r²SCAN predicts that AuInSn (space group P42/mmc) has a partial DOS of Au 5d states at EF per eV and Au atom of 0.091, a partial DOS of In 5s states at EF per eV and In atom of 0.11, a partial DOS of In 5p states at EF per eV and In atom of 0.31, a partial DOS of Sn 5s states at EF per eV and Sn atom of 0.10 and a partial DOS of Sn 5p states at EF per eV and Sn atom of 0.34.